Simulation summary

SrCoSb2 [P21/m] was studied in r²SCAN+rVV10, where its electrons per atom (filled shells, Co 3d) equals 7.9, its band centre from the Fermi level (filled shells, Co 3d) equals -2.27 eV, its electrons per atom (filled shells, Sb 5s) equals 1.7, its band centre from the Fermi level (filled shells, Sb 5s) equals -9.42 eV, its electrons per atom (filled shells, Sb 5p) equals 3.9 and its band centre from the Fermi level (filled shells, Sb 5p) equals -2.79 eV.

La3AuTe2 [C2/m] was studied in r²SCAN+rVV10, where its electrons per atom (filled shells, La 5d) equals 2.2, its band centre from the Fermi level (filled shells, La 5d) equals -2.45 eV, its electrons per atom (filled shells, La 4f) equals 0.2, its band centre from the Fermi level (filled shells, La 4f) equals -2.42 eV, its electrons per atom (filled shells, Au 5d) equals 9.5 and its band centre from the Fermi level (filled shells, Au 5d) equals -5.10 eV.

Within DFT-r2SCAN, V4NiAuC2 [P-6m2] is found to have an electrons per atom (filled shells, C 2p) of 3.3 and a band centre from the Fermi level (filled shells, C 2p) of -4.68 eV.

Ca3Pd2Ga3Ge [P-62m] was studied in DFT-r2SCAN, where its electrons per atom (filled shells, Pd 4d) equals 9.6, its band centre from the Fermi level (filled shells, Pd 4d) equals -3.08 eV, its electrons per atom (filled shells, Ga 4s) equals 1.4, its band centre from the Fermi level (filled shells, Ga 4s) equals -5.80 eV, its electrons per atom (filled shells, Ga 4p) equals 2.3 and its band centre from the Fermi level (filled shells, Ga 4p) equals -2.54 eV.

Within DFT-r2SCAN, Nb3Ga2C [P4132] is found to have an electrons per atom (filled shells, C 2p) of 3.2 and a band centre from the Fermi level (filled shells, C 2p) of -4.13 eV.

Within DFT-r2SCAN, Sr2MgAg4Al3 [P-4m2] is found to have an electrons per atom (filled shells, Ag 4d) of 9.8, a band centre from the Fermi level (filled shells, Ag 4d) of -5.39 eV, an electrons per atom (filled shells, Al 3p) of 2.8 and a band centre from the Fermi level (filled shells, Al 3p) of -2.15 eV.

Within DFT-r2SCAN, Mn4CoRu3 [P4/mmm] is found to have an electrons per atom (filled shells, Mn 3d) of 5.6, a band centre from the Fermi level (filled shells, Mn 3d) of -2.59 eV, an electrons per atom (filled shells, Co 3d) of 7.9, a band centre from the Fermi level (filled shells, Co 3d) of -1.88 eV, an electrons per atom (filled shells, Ru 4d) of 7.4 and a band centre from the Fermi level (filled shells, Ru 4d) of -2.74 eV.

Within r²SCAN+rVV10, Y2GeTe4 [C2/m] is found to have an electrons per atom (filled shells, Y 4d) of 1.9, an electrons per atom (filled shells, Ge 4s) of 1.9, a band centre from the valence band top (filled shells, Ge 4s) of -6.85 eV, an electrons per atom (filled shells, Ge 4p) of 2.0, an electrons per atom (filled shells, Te 5s) of 1.7 and a band centre from the valence band top (filled shells, Te 5s) of -10.55 eV.

Within DFT-r2SCAN, K2NaAsO4 [P21/m] is found to have an electrons per atom (filled shells, K 3p) of 6.0, a band centre from the valence band top (filled shells, K 3p) of -11.62 eV, an electrons per atom (filled shells, As 4s) of 0.5, a band centre from the valence band top (filled shells, As 4s) of -7.23 eV, an electrons per atom (filled shells, As 4p) of 1.2 and a band centre from the valence band top (filled shells, As 4p) of -3.75 eV.

DyPd2Ge [Pnma] was studied in DFT-r2SCAN, where its electrons per atom (filled shells, Dy 5d) equals 2.0, its band centre from the Fermi level (filled shells, Dy 5d) equals -2.87 eV, its electrons per atom (filled shells, Pd 4d) equals 9.3, its band centre from the Fermi level (filled shells, Pd 4d) equals -3.57 eV, its electrons per atom (filled shells, Ge 4s) equals 1.3 and its band centre from the Fermi level (filled shells, Ge 4s) equals -9.48 eV.

La4PdCu [P4/mcc] was studied in DFT-r2SCAN, where its electrons per atom (filled shells, Cu 3d) equals 9.7 and its band centre from the Fermi level (filled shells, Cu 3d) equals -3.13 eV.

Within DFT-r2SCAN, LaGeSbO6 [P312] is found to have an electrons per atom (filled shells, La 5d) of 1.0, a band centre from the valence band top (filled shells, La 5d) of -2.34 eV, an electrons per atom (filled shells, La 4f) of 0.2, a band centre from the valence band top (filled shells, La 4f) of -1.24 eV, an electrons per atom (filled shells, Ge 4s) of 0.6 and a band centre from the valence band top (filled shells, Ge 4s) of -6.84 eV.